CoBe5 (No. 216)
functional: r²SCAN
elastic tensor component C11: 334 GPa
elastic tensor component C12: 64.3 GPa
elastic tensor component C44: 153 GPa